| Compound | Symmetry | Method | Plasma frequency ω_p [eV] | Fermi-surface rms average of v_F [×10⁵ m/s] | ρ_0λ product [×10⁻¹⁶ Ω m²] | min. plasma freq. [eV] | ω_p,max [eV] | Resistivity–mean free path product along the best axis [×10⁻¹⁶ Ω m²] |
|---|---|---|---|---|---|---|---|---|
| Pb2HgMg6 | No. 189 | DFT-r2SCAN | 4.56 | 9.67 | 25.2 | 2.39 | 7.14 | 11.4 |
| VPd14Pt | P4/mmm | DFT-r2SCAN | 4.51 | 3.15 | 9.65 | 4.03 | 4.72 | 8.81 |